Simulation summary

| crystal | space group | system | theory | remark | result |
|---|---|---|---|---|---|
| wurtzite cadmium selenide | - | native cadmium interstitial, at the defect's most favorable μ limit | r2SCAN+rVV10 with HSE06 band edges | further charges may be stable | formation energy with Fermi level in mid gap 0.58 eV |
| TiTaNbW | Cmm2 | - | r2SCAN | - | density 12.2 g/cm³ |
| LaCuTeS | #14 | - | r2SCAN | - | electron Frohlich coupling 0.855; electron polaron binding 19 meV; electron polaron mass 0.49 m_e; hole Frohlich coupling 0.831; hole polaron binding 19 meV; hole polaron mass 0.50 m_e |
| Ca2Ir3Al9 | #15 | - | r2SCAN | - | nearest neighbours (Ir–Al) 2.55 Å; nearest neighbours (Ca–Al) 3.05 Å |
| LaCm3(PO4)4 | #8 | - | r2SCAN | - | net moment 7 μB per formula unit; magnetisation 0.26 T |
| BaCu(TeO3)2 | #15 | - | r2SCAN+U | - | energy above hull 24 meV/atom; density 5.13 g/cm³; formation energy with spin-orbit coupling -1.600 eV/atom |
| WZnAl2 | I-4m2 | - | PET-OMAD-S (machine-learned potential) | - | elastic Debye temperature 444.0 K |
| BeZnSe2 | #26 | - | r2SCAN+D3(BJ)-ATM | - | mean electronic relative permittivity 5.944; long-wavelength refractive index (mean over directions) 2.438 |
| InSbSe2 | #123 | - | r2SCAN+D3(BJ) | - | computed band gap 0.00 eV |
| α-gallium phosphate | #152 | electrons | r2SCAN with spin–orbit coupling | - | highest power factor over relaxation time (300 K) 2.9 ×10¹⁰ W/(m K² s); highest power factor over relaxation time (600 K) 8.2 ×10¹⁰ W/(m K² s); highest power factor over relaxation time (900 K) 14 ×10¹⁰ W/(m K² s) |
| potassium hexafluoroosmate(V) (KOsF6) | #148 | - | r2SCAN | - | mean phonon frequency (K) 100 cm-1; mean phonon frequency (Os) 189 cm-1; mean phonon frequency (F) 321 cm-1 |
| BaLaGaO4 | #19 | - | r2SCAN | - | energy of formation -2.99 eV/atom |